Computed values

Task: estimate the r2SCAN with HSE06 band edges result for the N$_\text{O}$ defect in SrBe$_{3}$O$_{4}$ (P$\bar{6}$2c) (6g site at (0.33, 0, 0)).
Answer: no. of unpaired e⁻ (charge +2) 1, no. of unpaired e⁻ (charge 0) 1 and no. of unpaired e⁻ (charge -1) 0.00